Calculated properties

orthorhombic Ge2Sc7Te2 [Imm2, no. 44] / r²SCAN / unit-cell volume: 492.6 Å³ / number of formula units Z: 2 / volume per atom: 22.39 Å³
cubic O4SiV2 [Fd-3m, no. 227] / r²SCAN+U / unit-cell volume (Z = 8): 559.4 Å³
alpha-PbO2-type germanium oxide / PET-MAD-S 1.6 (machine-learned potential) / unit-cell volume (12 atoms): 109.6 Å³
KLi2As [R-3m] / PET-OMAD-S+D3(BJ) (machine-learned potential) / unit-cell volume (hexagonal axes): 254.1 Å³ / number of atoms in the cell: 12
orthorhombic AuCs2O4Pd [Amm2, no. 38] / r²SCAN / unit-cell volume: 390.6 Å³ / number of formula units Z: 2
hexagonal EuNi5 [P6/mmm, no. 191] / PET-OMat-S (machine-learned potential) / unit-cell volume (Z = 1): 83.85 Å³ / volume per atom: 13.97 Å³
tetragonal Fe11Ga5Mn4 [P4/mmm, no. 123] / r²SCAN / unit-cell volume: 249.8 Å³ / number of atoms in the cell: 20 / volume per atom: 12.49 Å³
monoclinic MoO6Zn3 [P2, no. 3] / r²SCAN / unit-cell volume (80 atoms): 919.2 Å³